Formula; Space group; Functional; Remark; Result
Bi3SeS3; #11; r²SCAN+rVV10; -; density 6.76 g/cm³
Mn4Sr7O13; #14; r²SCAN+U; -; "density 5.11 g/cm³; energy above competing phases 25 meV/atom"
melt-quenched amorphous Al0.62La0.38O1.5; -; r²SCAN+rVV10; a learned potential made the glass; "density 4.578 g/cm³; Young's modulus 101.198 GPa; mean coordination of the cations 5.325; mean bond length 2.149 Å; formation energy -3.457 eV/atom"
TaBi3O8; #2; DFT (r2SCAN); -; "density 8.97 g/cm³; energy above competing phases 14 meV/atom; cohesive energy 4.85 eV/atom"